HSE06 gives trigonal lithium silicide Li<sub>7</sub>Si<sub>2</sub> [P-3m1, no. 164] a volume of the conventional unit cell (9 atoms) of 131.1 Å³.

PET-OMAD-S (machine-learned potential) predicts that trigonal Pb<sub>3</sub>C<sub>2</sub>Ge [P3m1, no. 156] has a unit cell volume (6 atoms) of 132.9 Å³ and a volume per atom of 22.16 Å³.

optB88-vdW gives bytízite (Cu<sub>3</sub>SbSe<sub>3</sub>) a cell volume (28 atoms) of 594.7 Å³ and a volume per atom of 21.24 Å³.

r²SCAN predicts that CdSiO3 [P21/c] has a volume of the unit cell of 760.8 Å³ and a number of atoms in the cell of 60.

r²SCAN predicts that rhombohedral titanium cobalt copper antimonide Ti<sub>3</sub>Co<sub>2</sub>Cu<sub>2</sub>Sb<sub>4</sub> [R-3m, no. 166] has a volume of the unit cell (hexagonal axes) of 604.9 Å³, a number of atoms in the cell of 33 and a volume per atom of 18.33 Å³.

HSE06 predicts that rhombohedral Ga<sub>5</sub>P<sub>2</sub>Sb<sub>3</sub> [R3m, no. 160] has a unit cell volume (hexagonal axes) of 761.4 Å³ and a number of formula units Z of 3.

r²SCAN predicts that hexagonal scandium tantalum manganese carbide Sc<sub>2</sub>TaMnC<sub>4</sub> [P6<sub>3</sub>/mmc, no. 194] has a volume of the conventional unit cell (Z = 2) of 178.2 Å³.

r²SCAN predicts that hexagonal thorium platinum boride ThPt<sub>6</sub>B<sub>3</sub> [P-6m2, no. 187] has a unit cell volume of 159.8 Å³, a number of atoms in the cell of 10 and a volume per atom of 15.98 Å³.

r²SCAN predicts that Ti4AuAsN2 [P-6m2] has a unit cell volume of 104.7 Å³, a number of formula units Z of 1 and a volume per atom of 13.09 Å³.

r²SCAN gives monoclinic NaLaTe<sub>2</sub>O<sub>6</sub> [C2/c, no. 15] a volume of the conventional unit cell (40 atoms) of 602.4 Å³.

r²SCAN predicts that monoclinic Mg<sub>6</sub>STe<sub>4</sub>Se [C2, no. 5] has a cell volume of 572.7 Å³ and a number of atoms in the cell of 24.

GGA-PBEsol gives TiMo8 [I4/mmm] a volume of the conventional unit cell of 275.5 Å³ and a number of atoms in the cell of 18.